Computed values

HSE predicts that NiMn₂Fe₃(PO₄)₆ (P1) has a calculated minimum direct band gap of 1.42 eV. HSE gives KLaSn₂O₆ (C2/m) a lowest optical phonon frequency at Γ (imaginary shown as negative) of 15.06 cm-1.